DFT (LDA) predicts that rhombohedral sodium yttrium fluoride (space group R-3m) has a unit cell volume (hexagonal axes) of 230.6 Å³ and a number of atoms in the cell of 18.

TM gives Hf4CN (space group Cmmm) a unit cell volume (12 atoms) of 187.1 Å³.

DFT-HSE06 predicts that orthorhombic La4RuCuAu2 (space group Pmm2) has a unit cell volume of 211.9 Å³ and a number of formula units Z of 1.

PET-MAD-S 1.6+D3(BJ) (machine-learned potential) gives InAlSbAs (space group P3m1) a unit cell volume of 113.9 Å³ and a number of formula units Z of 1.

DFT-r2SCAN predicts that MgZnS2 (space group Cm) has a volume of the unit cell (32 atoms) of 673.8 Å³.

MS2 gives CdSO4 (space group I-4) a unit cell volume of 210.4 Å³ and a number of formula units Z of 2.

DFT-r2SCAN gives orthorhombic Ca2MgIr2 (space group Immm) a unit cell volume (10 atoms) of 214.5 Å³.

PET-OMat-S (machine-learned potential) predicts that monoclinic K4Pb4As2SbP (space group Cm) has a unit cell volume of 850.7 Å³ and a number of formula units Z of 2.